intermetallic BaZnCd in C2/m
functional: hybrid DFT (HSE06)
unit cell volume: 356.7 Å³
number of atoms in the cell: 12

strontium azide in Fddd
functional: HSEsol
unit cell volume: 814.2 Å³
number of atoms in the cell: 56

intermetallic NbW5 in Cmmm
functional: revTPSS
unit cell volume: 191.3 Å³
number of formula units Z: 2

SO3 in P31
functional: r2SCAN+rVV10
unit cell volume: 154.3 Å³
number of formula units Z: 3